Simulation summary

r²SCAN predicts that spinel CdCr₂O₄ has a cell volume (56 atoms) of 638.4 Å³ and a volume per atom of 11.40 Å³. PET-OMat-S+D3(BJ) (machine-learned potential) predicts that MnBi2Te4 (R-3m) has a cell volume (hexagonal axes) of 643.8 Å³ and a number of atoms in the cell of 21. PET-OMat-S (machine-learned potential) predicts that TiRuFeGe (F-43m) has a cell volume (Z = 4) of 210.9 Å³ and a volume per atom of 13.18 Å³. r²SCAN gives orthorhombic NiB (Pnma) a cell volume of 63.37 Å³ and a number of atoms in the cell of 8. LAK gives B19 VPt (Pmma) a cell volume (Z = 2) of 57.61 Å³. GGA-PBEsol gives monoclinic NbMoCr₃C₂ (Cm) a cell volume (Z = 2) of 147.5 Å³ and a volume per atom of 10.54 Å³. PET-OMat-S (machine-learned potential) gives orthorhombic IrCo (Pnma) a cell volume of 101.5 Å³ and a number of atoms in the cell of 8. GGA-PBEsol gives orthorhombic Zr₄Ta₄Si₃Ge (Amm2) (remark: doubtful: it relaxed to a cell whose proportions differ from the given one's by over 8%) a cell volume of 428.6 Å³, a number of formula units Z of 2 and a volume per atom of 17.86 Å³. GGA-PBE predicts that rock-salt SiC (Fm3̄m) has a cell volume of 66.72 Å³ and a number of formula units Z of 4. r²SCAN predicts that rhombohedral Mg₇SnO₈ (R3̄m) has a cell volume (hexagonal axes) of 478.3 Å³ and a number of atoms in the cell of 48. DFT-LDA predicts that cubic In₃GaSb₄ (P4̄3m) has a cell volume of 253.9 Å³ and a number of atoms in the cell of 8. HSEsol gives Bi2CdS4 (C2/m) a cell volume of 676.2 Å³ and a number of atoms in the cell of 28. r²SCAN predicts that rhombohedral SnSi₃ (R3m) has a cell volume (hexagonal axes) of 282.4 Å³ and a number of formula units Z of 3. r²SCAN predicts that orthorhombic La₂Ni₂Sn₃Sb (Pmma) has a cell volume of 378.4 Å³ and a number of atoms in the cell of 16. optB86b-vdW predicts that AsPTe2I2 (P3m1) has a cell volume (6 atoms) of 183.4 Å³. PET-OMat-S (machine-learned potential) predicts that Nb4VRh5 (P4/mmm) has a cell volume of 155.5 Å³ and a number of atoms in the cell of 10.